P63/mmc Ta2GaC(0001) on P-4m2 Ga2AsP(112) [zincblende (110)]
functional: r2SCAN+rVV10
minimum interfacial distance: 2.49 angstrom
interface dipole Δ: 0.65 eV

Pnna SnWO4(010) on Fd-3m ZnAl2O4(111)
functional: r2SCAN+rVV10
minimum interfacial distance: 1.69 angstrom

P63/mmc Hf(0001) on P63/mmc Sc2O2S(0001)
functional: r2SCAN+rVV10
minimum interfacial distance: 2.14 angstrom
interface dipole Δ: 1.58 eV

cubic LuPd(110) on a cubic CdS(110) substrate
functional: r2SCAN+rVV10
minimum interfacial distance: 2.56 angstrom
interface dipole Δ: -0.92 eV

cubic C(110) on a monoclinic As2Te3(100) substrate, coincidence cell 2
functional: r2SCAN+rVV10
minimum interfacial distance: 2.04 angstrom

P63/mmc Ti3AlC2(0001) on Fd-3m Si(100)
functional: r2SCAN+rVV10
minimum interfacial distance: 2.50 angstrom
interface dipole Δ: 0.194 eV

cubic Rh(100) on a cubic Ca4Al6O13(100) substrate
functional: r2SCAN+rVV10
minimum interfacial distance: 2.07 angstrom
interface dipole Δ: 1.24 eV

F-43m CuI(100) on I-42d CuInTe2(001), fit 3
functional: r2SCAN+rVV10
minimum distance across the interface: 2.51 angstrom

cubic Cu3NbS4(110) on a cubic GaN(110) substrate
functional: r2SCAN+rVV10
minimum interfacial distance: 1.88 angstrom

Fm-3m Co(100) on P63mc AlN(10-10)
functional: r2SCAN+rVV10
minimum interfacial distance: 2.05 angstrom
interface dipole Δ: 0.330 eV

Fm-3m Ag(100) on I-4 ZnAl2Se4(001)
functional: r2SCAN+rVV10
minimum interfacial distance: 2.56 angstrom
interface dipole Δ: -1.09 eV

tetragonal Si3Ge(110) [diamond structure (100)] on a monoclinic InGa3N4(010) [wurtzite (11-20)] substrate
functional: r2SCAN+rVV10
minimum interfacial distance: 1.76 angstrom
interface dipole Δ: 0.714 eV

Fd-3m LuIr2(110) on Fm-3m Na2S(110), fit 2
functional: r2SCAN+rVV10
minimum interfacial distance: 2.35 angstrom
interface dipole Δ: 1.99 eV

Fm-3m Ag(100) on C2/m Sc2Si2O7(010), fit 4
functional: r2SCAN+rVV10
minimum interfacial distance: 2.42 angstrom
interface dipole Δ: 0.897 eV

rhombohedral Bi3Se4(0001) on an orthorhombic GeSe(001) substrate
functional: r2SCAN+rVV10
minimum interfacial distance: 2.73 angstrom
interface dipole Δ: 0.336 eV

cubic MgAl2O4(100) on an orthorhombic Sr2Ta2O7(010) substrate, coincidence cell 2
functional: r2SCAN+rVV10
minimum interfacial distance: 1.82 angstrom

orthorhombic Co2Si(001) on a monoclinic TiS3(001) substrate
functional: r2SCAN+rVV10
minimum interfacial distance: 2.06 angstrom
interface dipole Δ: -0.22 eV

cubic Cu3VS4(100) on an orthorhombic MoO3(100) substrate
functional: r2SCAN+rVV10
minimum interfacial distance: 1.91 angstrom

orthorhombic Ni2Si(101) on a trigonal SrMg2As2(0001) substrate
functional: r2SCAN+rVV10
minimum interfacial distance: 2.42 angstrom
interface dipole Δ: 1.82 eV

rhombohedral Bi4Se3(0001) on a trigonal CaMg2N2(0001) substrate
functional: r2SCAN+rVV10
minimum interfacial distance: 2.74 angstrom
interface dipole Δ: 1.52 eV

SiO2(100) (P41212) on a monoclinic BiSe2(100) substrate
functional: r2SCAN+rVV10
minimum interfacial distance: 1.88 angstrom

tetragonal MoO2(001) on a tetragonal SnO2(100) substrate, coincidence cell 3
functional: r2SCAN+rVV10
minimum interfacial distance: 1.83 angstrom
interface dipole Δ: -1.78 eV

cubic Cu(111) on an orthorhombic Ca2SiO4(110) substrate
functional: r2SCAN+rVV10
minimum interfacial distance: 3.04 angstrom
interface dipole Δ: 1.90 eV

TaN(11-20) (P-62m) on a tetragonal MgF2(100) substrate
functional: r2SCAN+rVV10
minimum interfacial distance: 2.05 angstrom

cubic La(100) on a tetragonal Sr3Ti2O7(001) substrate
functional: r2SCAN+rVV10
minimum interfacial distance: 2.29 angstrom
interface dipole Δ: 1.34 eV

I-4 BPO4(100) on F-43m SiC(100)
functional: r2SCAN+rVV10
minimum interfacial distance: 1.34 angstrom

cubic Cu(110) on a monoclinic LaTaO4(001) substrate
functional: r2SCAN+rVV10
minimum interfacial distance: 1.90 angstrom
interface dipole Δ: 1.58 eV

P3121 GeO2(10-10) on P63/mmc AgCoO2(0001)
functional: r2SCAN+rVV10
minimum interfacial distance: 2.15 angstrom

hexagonal C(0001) on a hexagonal PbI2(0001) [4H polytype] substrate
functional: r2SCAN+rVV10
minimum interfacial distance: 3.68 angstrom
interface dipole Δ: -0.11 eV

Fddd BaAu2P4(111) on Pnma Sb2S3(100)
functional: r2SCAN+rVV10
minimum interfacial distance: 2.35 angstrom

R3m BaTiO3(11-20) on P-4m2 Si3Ge(112) [diamond structure (110)]
functional: r2SCAN+rVV10
minimum interfacial distance: 1.69 angstrom

cubic Pt(111) on a tetragonal InGaAs2(100) [zincblende (110)] substrate
functional: r2SCAN+rVV10
minimum interfacial distance: 2.34 angstrom
interface dipole Δ: 1.48 eV